compound  symmetry  case  theory  result
MgTiPd$_2$  Fm$\bar{3}$m  using the MgHfPd$_2$ cell parameters  SevenNet-0 (machine-learned potential)  softest optical mode frequency at q = 0 (negative if unstable) -34.68 cm-1
ordered MgSe$_{0.5}$Te$_{0.5}$  I$\bar{4}$2d  -  DFT-r2SCAN  softest optical mode frequency at q = 0 (negative if unstable) 67.70 cm-1; directionally averaged lattice thermal conductivity κ$_L$ at 300 K 11.16 W m⁻¹ K⁻¹; κ$_L$ (⊥ c, 300 K) 11.21 W m⁻¹ K⁻¹; c-axis phonon thermal conductivity κ$_{ph}$ at T = 300 K 11.04 W m⁻¹ K⁻¹; Tr(κ$_L$)/3 at 300 K with zero isotopic mass variance 11.73 W m⁻¹ K⁻¹